## V2MnFeIr2Al2 [#115]
DFT (r2SCAN) results
occupation n_5d per Ir atom: 8.0
occupied Ir 5d band centre relative to E_F: -4.12 eV
occupation n_3p per Al atom: 2.5
occupied Al 3p band centre relative to E_F: -4.18 eV

## HgZnS2 [#8], hole transport
HSE06 + SOC results
largest ratio of power factor to scattering time at 300 K: 9.6 ×10¹⁰ W/(m K² s)
largest ratio of power factor to scattering time at 600 K: 30 ×10¹⁰ W/(m K² s)
largest ratio of power factor to scattering time at 900 K: 52 ×10¹⁰ W/(m K² s)

## Na3PaO4 [Fmmm]
r2SCAN shifted to the HSE06 gap + SOC results
direct absorption onset at α = 1 μm⁻¹: 5.19 eV
computed energy difference ΔE (absorption onset minus band gap): 0.37 eV
direct absorption onset at α = 10 μm⁻¹: 6.22 eV
optical absorption coefficient for vertical transitions at a wavelength of 589 nm: 0.00 per μm
maximum theoretical PV efficiency for a 0.5-micrometer-thick absorber (direct absorption only): 0.0 %

## SrCdAsH [#186]
DFT (r2SCAN) results
average partial charge on strontium by Bader partitioning: 1.48 e
average partial charge on cadmium by Bader partitioning: 0.43 e
average partial charge on arsenic by Bader partitioning: -1.33 e
average partial charge on hydrogen by Bader partitioning: -0.58 e

## ScAl3O6 [P21/c]
DFT (r2SCAN) results
atomic volume: 10.3 Å³/atom

## VTi2S3Se3 [#156]
rVV10 results
lowest optical phonon frequency at Γ (imaginary shown as negative): 25.77 cm⁻¹

## TiCu2(1 0 0) slab [#63], film thickness 15.7 Å
hybrid DFT (HSE06) results
remark: doubtful: it includes the strain energy of another functional's geometry
specific surface energy: 2.28 J/m^2

## BaMgGa3 [#119]
DFT (r2SCAN) results
CIE 1976 lightness: 80
a* value: 0.00
b* value: -2
C*: 2

## Ti2Co [#139], +1.2% uniaxial strain parallel to [110]
LDA (VWN) results
magnetic moment per atom: 0.00 μB/atom

## hexagonal BN, antisite nitrogen on the boron sublattice (N_B)
hybrid DFT (HSE06) results
remark: N_B(+2) may not be converged
(2+/+) double donor level above the valence band: 0.23 eV
(2+/+) double donor level below the conduction band: 5.32 eV

## BaAu2GaSn [#119]
DFT (r2SCAN) results
reflectivity for light of wavelength 450 nm: 56 %
reflectivity for light of wavelength 550 nm: 62 %
reflectivity for light of wavelength 633 nm: 63 %
reflectivity for light of wavelength 650 nm: 64 %

## BaPb(0 1 0) slab [#63], terminated by Ba over Pb
DFT (r2SCAN) results
Ba surface-atom displacement along the outward normal, referenced to the slab center: -0.08 Å

## RbAuBr4 [#14]
r2SCAN+rVV10 results
modulus of rigidity (G): 6.4 GPa
Young's modulus E: 16.7 GPa
ν: 0.31
volumetric mass density: 5.11 g/cc
bulk modulus (K): 14.3 GPa
universal anisotropy index A^U: 0.81
lab value: RbAuBr4 (phase not stated): density = 4.92 g/cm³ (pycnometry)

## HfAgF6 [#123], 67% unlike-species pairs, P4/mmm ordering
DFT (PBEsol) results
atomic volume: 18.4 Å³/atom

## bixbyite In2O3 [Ia-3]
revPBE results
static dielectric constant ε_0: 12.5

## Ta2Nb3 [#69]
HSEsol results
lowest optical phonon frequency at Γ (imaginary shown as negative): 52.51 cm⁻¹

## MgLaPt2Al2 [#164]
DFT (PBEsol) results
lowest optical phonon frequency at Γ (imaginary shown as negative): 70.30 cm⁻¹

## Cd2Ge2PSb3 [#5]
PET-OMAD-S (machine-learned potential) results
θ_D^el: 216.1 K

## B2 MgLa [Pm-3m]
DFT (r2SCAN) results
K_0: 34 GPa

## Y4Hf3O12 [#2], oxygen monovacancy (V_O), 2i site at (0.33, 0.42, 0.53)
r2SCAN with HSE06 band edges results
remark: further charges may be stable
zero-phonon transition energy for hole capture by the q = +1 defect: 3.83 eV

## KYGeS4 [#4], hole transport
r2SCAN + SOC results
S (900 K, doping 1e+18 cm⁻³): 722 μV K⁻¹
S (900 K, doping 1e+19 cm⁻³): 524 μV K⁻¹
S (900 K, doping 1e+20 cm⁻³): 328 μV K⁻¹
S (900 K, doping 1e+21 cm⁻³): 148 μV K⁻¹

## Ti4Cu3Zn2 [#12]
DFT (r2SCAN) results
Ti 3d contribution to N(E_F) in states per eV per Ti atom: 1.06
Cu 3d contribution to N(E_F) in states per eV per Cu atom: 0.16
Zn 3d contribution to N(E_F) in states per eV per Zn atom: 0.018

## Mo2Ru4RhAl [#166]
DFT (PBEsol) results
remark: without LO-TO splitting
highest optical phonon frequency at Γ: 446 cm⁻¹

## La2Ni4InSn3 [P-4m2]
DFT (r2SCAN) results
Sn 5p contribution to N(E_F) in states per eV per Sn atom: 0.46